Calculated properties

| Formula | Symmetry | Case | Functional | Remark | Result |
|---|---|---|---|---|---|
| WSnBa₂O₆ | #146 | - | DFT-r2SCAN | - | density 6.62 g/cm³; cohesive energy 5.75 eV/atom |
| Zn₈Pd₃ | #12 | - | DFT-r2SCAN | - | reflectance (450 nm) 54 %; reflectance (550 nm) 60 %; reflectance (633 nm) 67 %; reflectance (650 nm) 68 % |
| AuCu₂GeTe₄ | #121 | - | r2SCAN+rVV10 | metallic, and in good metals electrons carry most of the heat | bulk over shear modulus 3.25; longitudinal sound speed 3.53 km/s; transverse sound speed 1.65 km/s; mean sound speed 1.85 km/s; Debye temperature 184 K; minimum lattice thermal conductivity 0.42 W/(m K) |
| Ga₂InScN₄ | #7 | - | DFT-r2SCAN | - | volume 13.1 Å³/atom |
| GaSc₄S₂ | #63 | - | DFT-r2SCAN | - | phonon-limited resistivity at 300 K along the best direction in r2SCAN, with any correction for spin-orbit coupling 60.41 μΩ cm |
| In₂CuAsS₂ | #119 | electron carriers | r2SCAN with spin–orbit coupling | The undoped crystal's own electrons and holes change the coefficient by 10 μV/K or more up to 10¹⁸ per cm³ at 300 K, up to 10¹⁹ at 600 K and up to 10¹⁹ at 900 K, and the second set's often at heavier doping and lower temperature too. Those values hang on the overlap, and on giving electrons and holes the same relaxation time. r2SCAN can close a real gap | highest power factor over relaxation time (600 K) 2.6 ×10¹⁰ W/(m K² s); highest power factor over relaxation time (900 K) 5.7 ×10¹⁰ W/(m K² s) |
| Ni₇Zr₃P₄ | #12 | - | DFT-r2SCAN | - | states at the Fermi level 0.47 per eV per atom |
| VTi₂Na₃Se₆ | #12 | - | r2SCAN with spin–orbit coupling | - | orbital moments (spins along [3 0 −4], Ti) -0.002 μB; orbital moments (spins along [3 0 −4], V) -0.023 μB; orbital moments (spins along b, Ti) -0.014 μB; orbital moments (spins along b, V) -0.015 μB |
| PbPtPdYb | #123 | (1+1) SL | DFT-PBEsol | - | shear modulus (Hill average) 34.62 GPa; Young's modulus (Hill average) 93.13 GPa; elastic constant C11 142.1 GPa; elastic constant C12 87.10 GPa; elastic constant C13 76.53 GPa; elastic constant C33 137.5 GPa |
| AuRb₄I₂Br | #10 | - | r2SCAN+rVV10 | - | energy above hull 35 meV/atom; cohesive energy 2.82 eV/atom; density 4.09 g/cm³; formation energy with spin-orbit coupling -1.357 eV/atom |
| TaMg₂N₃ | #12 | - | DFT-r2SCAN | - | elastic constant (C46) -30.7 GPa |
| AlAs₃O₉ | #9 | - | DFT-r2SCAN | - | mean Bader charge (Al) 2.62 e; mean Bader charge (As) 2.91 e; mean Bader charge (O) -1.26 e |
| Ag₄P₃Se₄ | #2 | - | DFT-r2SCAN | - | hole mass (at 18° from the normal to the bc plane) 1.0 m_e; hole mass (at 17° from the normal to the ab plane) 2.5 m_e; hole mass (at 21° from b) 3.5 m_e |
| Sc3IrO6 | R-3 | - | DFT-r2SCAN | - | volume 11.7 Å³/atom |
| Co₆HfGe₆ | #191 | under biaxial strain of -1.6% in the (101̄0) plane | DFT-r2SCAN | - | density of states within about 0.4 eV of the Fermi level 0.550 states/eV per atom; energy relative to the unstrained cell 9.224 meV/atom; mean in-plane stress, positive in tension -7.431 GPa |
| SnZn₈Ge₃O₁₆ | #8 | - | DFT-r2SCAN | - | mean electron mass 0.26 m_e |